DFT results

When Li3Fe2O5 (Cc) is calculated with r²SCAN+U, the cell volume per atom is 10.1 Å³/atom.